Calculated properties

Within r2SCAN meta-GGA, VCrMnAl in F4̄3m is found to have a theoretical VBM–CBM gap of 0.0 eV.